DFT results

Q: What does r²SCAN give for Al4CoZr [Pmma, #51]?
A: The magnitude of the Co quadrupole coupling constant is 24.7 MHz and the position of the highest-frequency peak in the cobalt NQR spectrum is 4.86 MHz.

Task: estimate the r²SCAN result for Al2PtPdSc2Li2 [P-4m2, #115].
Answer: DOS at the Fermi level (SOC included) 0.71 per eV per atom

Q: What does r²SCAN give for Al2PtPdBa [P4/nmm, #129]?
A: The average Bader volume of Ba is 24.2 Å^3, the average Bader volume of Pd is 26.1 Å^3, the average Bader volume of Pt is 35.8 Å^3 and the average Bader volume of Al is 9.7 Å^3.

Q: What does HSE06 give for C(O)–Li(Ga) in β-Ga2O3 [C2/m, #12] (remark: C_O–Li_Ga(0) has rearranged away from the named sites)?
A: The metastable (0/+1) thermodynamic transition level above the valence band edge is 3.36 eV and the metastable (0/+1) thermodynamic transition level below the conduction band edge is 0.83 eV.